DFT results

[r2SCAN] monoclinic PbCaBa2Se4 [No. 10]: unit cell volume = 257.1 Å³, number of atoms in the cell = 8
[WC] CsInSe2 [I-4m2]: unit cell volume = 257.9 Å³, number of atoms in the cell = 8